Computed values

* YNbAl (space group P4/nmm): DFT (r2SCAN) electric field gradient V_zz at Y -3.74 ×10²¹ V/m², η_Q(Y) 0.00, electric field gradient V_zz at Nb -3.27 ×10²¹ V/m², η_Q(Nb) 0.00, size of the Nb NMR quadrupolar coupling C_Q 25.3 MHz, highest Nb NQR frequency 4.22 MHz
* Ca2V3O8 (space group P63): r²SCAN+U calcium phonon band centre 235 cm⁻¹, vanadium phonon band centre 278 cm⁻¹, oxygen phonon band centre 431 cm⁻¹
* Rb2KCdBr5 (space group I4/mcm): r²SCAN+rVV10 formation enthalpy -1.65 eV atom⁻¹
* NiRh2Cu (space group P4mm): DFT (r2SCAN) real dielectric function ε_1(633 nm) -23, imaginary part of the dielectric function at 633 nm 26
* C16H12ClNO2S (space group Cc): r²SCAN+rVV10 n-type DOS effective mass 11 m_e, effective conduction band density of states (300 K) 9.6e+20 cm⁻³, energy separation between the two lowest conduction bands 0.00 eV, effective mass (holes) 9.0 m_e, density-of-states mass m_d* for holes 9.5 m_e, valence-band effective DOS at 300 K 7.3e+20 cm⁻³
* antiperovskite Mg3AsN (space group Pm-3m): r²SCAN+rVV10 shear modulus G 82 GPa, Young's modulus 192 GPa
* Si₃As₄ (space group P4̄3m): DD-RSH-CAM with spin-orbit coupling computed E_g^dir − E_g (DD-RSH-CAM) 0.07 eV
* Pb₃BiV₃O₁₂ (space group Cc): PBE+U computed VBM–CBM gap 2.68 eV
* Y2Pd4Au3 (space group C2/m): DFT (r2SCAN) Drude plasma frequency 4.30 eV, v_F,rms 6.23 ×10⁵ m/s, ρ_0λ product 17.3 ×10⁻¹⁶ Ω m², minimum plasma frequency 3.28 eV, largest intraband plasma frequency 5.07 eV, ρ_0λ along the best axis 12.7 ×10⁻¹⁶ Ω m²
* CoNi₆Ga (space group P6̄m2): DFT (r2SCAN) incompressibility 210 GPa
* CrNb₆O₄ (space group P4/mmm), double counting: following, bands: pbesol, kelvin: 600: PBEsol+DMFT at 600 K, paramagnetic paramagnetic DMFT band gap 0.0 eV, maximum persistent local moment μ_loc (one Cartesian component, paramagnetic DMFT) 2.09 μ_B, largest instantaneous local magnetic moment along one axis from DMFT 2.85 μ_B
* RbTbZnTe₃ (space group Cmcm): r²SCAN+rVV10 shifted to the HSE06 gap n (E ∥ a, λ = 589 nm) 3.01, refractive index at 589 nm for light polarized along b 2.66, refractive index at 589 nm for light polarized along c 2.90
* Sc₃MgC (space group P6₃/mmc): DFT (r2SCAN) formation enthalpy -0.33 eV atom⁻¹
* K₂Cm₂Ti₃O₁₀ (space group I4/mmm): DFT (r2SCAN) ΔE_hull 15 meV atom⁻¹, cohesive energy per atom 6.24 eV atom⁻¹, density 6.63 g/cm³, total magnetization 0.00 μB per formula unit, energy of formation including the spin-orbit interaction -3.189 eV atom⁻¹
* Ra3Ca2Si2N6 (space group C2/c): DFT (r2SCAN) mean Ra Bader volume 28.7 Å³, mean Ca Bader volume 13.8 Å³, mean Si Bader volume 3.6 Å³, mean N Bader volume 19.2 Å³
* wurtzite-stannite Ag₂ZnSiS₄: DFT (r2SCAN) upper-bound estimate of the polarization reversal barrier E_b 249 meV atom⁻¹, upper limit on the depth of the polar energy well 249 meV atom⁻¹, upper bound on the ideal switching field 64.2 MV/cm, energy of the nonpolar reference structure relative to the polar phase 249 meV atom⁻¹